Calculated properties

Compound, Space group, Theory, Result
ordered Mg0.25Zn0.75Se, P-43m, HSE06 hybrid DFT, cell volume V 191.6 Å³; number of atoms in the cell 8
FeAsO4, Pnma, r2SCAN+U, cell volume V 284.6 Å³; number of atoms in the cell 24
YSc2InN, P4/mmm, HSE06 hybrid DFT, cell volume V (Z = 1) 95.83 Å³
SbGa2NAs2, Imm2, r2SCAN meta-GGA, cell volume V 249.8 Å³; number of atoms in the cell 12; volume per atom 20.82 Å³